Simulation summary

Task: estimate the DFT (r2SCAN) result for ReTa3(001) (P4/mmm, tetragonal).
Answer: E_surf 3.4 J/m^2

Q: What does r²SCAN+rVV10 with HSE06 band edges give for Al vacancy in InAlAs2 (R3m) (remark: further charges may be stable)?
A: The E_ZPL (hole capture, initial charge -1) is 0.75 eV, the Franck–Condon shift for hole capture at charge -1 is 0.18 eV, the mean phonon energy ħω for hole capture at q = -1 is 18 meV, the lower limit on the Huang–Rhys factor for hole capture by a center of charge -1 is 10.0, the classical barrier for nonradiative hole capture in charge state -1 is 0.47 eV and the free-to-bound emission peak (radiative hole capture, initial q = -1) is 0.57 eV.